Simulation summary

CsVO3 (Imma) by r2SCAN → net moment 0.00 μB/formula unit
VWNF5 (P4cc) by r²SCAN+rVV10 → net moment 2.10 μB/formula unit
NaAg2TeCl8 (P2/m, No. 10) by r²SCAN+rVV10 → net moment 1.00 μB/formula unit
LiCuO2 (I41/amd, No. 141) by r2SCAN → net moment 0.00 μB/formula unit
TiVSeTe3 (P3m1, No. 156) by r2SCAN (remark: another spin order may be lower) → net moment 1.02 μB/formula unit
Zr2Fe3Co (R-3m) by r2SCAN → net moment 7.00 μB/formula unit
VMoSe2Te2 (P3m1) by LDA (remark: another spin order may be lower) → net moment 0.62 μB/formula unit
CoI2 (C2/m, No. 12) by PBE → net moment 0.50 μB/formula unit
NaTi2N3 (I4/mmm, No. 139) by r2SCAN → net moment 0.00 μB/formula unit
LiHg2GaS4 (I-42m) by r²SCAN+rVV10 → net moment 0.00 μB/formula unit
Ti2Ga2N (C2/m, No. 12) by r2SCAN → net moment 0.00 μB/formula unit
ZnSbF7 (Imma, No. 74) by r2SCAN → net moment 0.00 μB/formula unit
Mn2Fe3 (C2/m, No. 12) by r2SCAN (remark: another spin order may be lower) → net moment 8.93 μB/formula unit
NaVO3 (R3c, No. 161) by r²SCAN+rVV10 → net moment 0.00 μB/formula unit
FeNiB2 (Amm2, No. 38) by PBEsol (remark: other calculations of this phase find no net moment) → net moment 0.91 μB/formula unit
Rb3MoCl6 (R-3, No. 148) by r²SCAN+U → net moment 3.0 μB/formula unit
TaReB (Ima2, No. 46) by r2SCAN → net moment 0.00 μB/formula unit
CrGeAs (Pbca) by PBE (remark: another spin order may be lower) → net moment 2.79 μB/formula unit
TiO2 (Pmmn) by r2SCAN → net moment 0.00 μB/formula unit
NdCo2B2 (P21/c, No. 14) by r2SCAN (remark: 4f moments left out) → net moment 0.00 μB/formula unit
Ba3SiBr2 (Immm, No. 71) by r²SCAN+rVV10 → net moment 0.00 μB/formula unit
δ-LaB3O6 by r2SCAN → net moment 0.00 μB/formula unit
BiCrI6 (C2, No. 5) by MGGAC → net moment 3.00 μB/formula unit
Nb2Co3NiSi4 (P-4m2) by r2SCAN (remark: another spin order may be lower) → net moment 1.04 μB/formula unit
HfCoNi2Be2 (Cmmm, No. 65) by r2SCAN → net moment 0.00 μB/formula unit
V4Cr2Si3C3 (C2/c, No. 15) by r2SCAN → net moment 0.00 μB/formula unit
Sc3CrAl3Si2 (P-62m, No. 189) by r2SCAN → net moment 0.00 μB/formula unit
orthoenstatite MgSiO3 by r2SCAN → net moment 0.00 μB/formula unit
KScTe2 (I4/mcm, No. 140) by r²SCAN+rVV10 → net moment 0.00 μB/formula unit
cubic perovskite CsCaCl3 by r2SCAN → net moment 0.00 μB/formula unit
NiCoTc2O6 (R-3, No. 148) by r²SCAN+rVV10 → net moment 1.0 μB/formula unit
LaAsP4 (P21/m, No. 11) by r²SCAN+rVV10 → net moment 0.00 μB/formula unit